DFT results

Task: estimate the r2SCAN+rVV10 result for ScGe<sub>2</sub>SbTe<sub>6</sub> (space group R3).
Answer: volume 32.0 Å³ per atom

Q: What does r2SCAN give for CrAl<sub>2</sub> (space group I4/mmm)?
A: The volume is 14.1 Å³ per atom.

Q: What does HSE06 give for WRu<sub>2</sub>Ni (space group I4/mmm)?
A: The volume is 13.2 Å³ per atom.

Task: estimate the r2SCAN result for Ca<sub>3</sub>Rh<sub>2</sub>P<sub>3</sub> (space group Cmcm).
Answer: volume 19.2 Å³ per atom

Q: What does r2SCAN give for Sr<sub>3</sub>Pd<sub>2</sub>Au<sub>2</sub>Ge<sub>4</sub> (space group Immm)?
A: The volume is 22.7 Å³ per atom.

Task: estimate the r2SCAN+rVV10 result for KYMgCl<sub>6</sub> (space group P-31c).
Answer: volume 28.4 Å³ per atom

Task: estimate the PBEsol result for NiAgIn<sub>4</sub> (space group P4/mmm).
Answer: volume 21.2 Å³ per atom

Q: What does SevenNet-0 (machine-learned potential) give for Pb<sub>4</sub>Sn<sub>3</sub>Te<sub>7</sub> (space group R3m)?
A: The volume is 34.3 Å³ per atom.

Task: estimate the PET-OMat-S (machine-learned potential) result for Fe<sub>7</sub>Ga (space group I4/mmm).
Answer: volume 11.7 Å³ per atom

Task: estimate the r2SCAN+rVV10 result for CsRb4KBi2 (space group P-6m2).
Answer: volume 50.6 Å³ per atom

Task: estimate the HSE06 result for SrMgAlNbO<sub>6</sub> (space group F-43m).
Answer: volume 11.2 Å³ per atom

Task: estimate the HSE06 result for barium ditelluride (space group I4/mcm).
Answer: volume 39.1 Å³ per atom